We ran r2SCAN with HSE06 band edges on a H_i center in Ba2SrSeO6 (space group Fm-3m, no. 225) (in the growth that favours it most) (remark: further charges may be stable) and found that its formation energy for EF in the middle of the band gap is 1.81 eV.
We ran r2SCAN+U on Li2MgCrF6 (space group P1) and found that its Nv at 300 K is 1.5e+21 per cm³ and its ΔE to next VB (same spin) is 0.98 eV.